Task: estimate the DFT (r2SCAN) result for BaSrGa2 (C2).
Answer: unit cell volume 1181 Å³ and number of formula units Z 8

Task: estimate the DFT (r2SCAN) result for ZrWTc2 (#225).
Answer: unit cell volume 258.4 Å³, number of formula units Z 4 and volume per atom 16.15 Å³

Q: What does GFN1-xTB (tight binding) give for Ge5Si3 (Cm)?
A: The unit cell volume is 374.9 Å³, the number of formula units Z is 2 and the volume per atom is 23.43 Å³.

Q: What does SevenNet-l3i5 (machine-learned potential) give for Ta3S (Pm-3n)?
A: The unit cell volume (8 atoms) is 134.0 Å³.